DFT results

formula; symmetry; case; theory; average isomer shift relative to Ir metal [mm/s]
tetragonal Ca2Ir3PdAs4; P-4m2, No. 115; 193Ir Mössbauer spectroscopy; r2SCAN meta-GGA; -0.04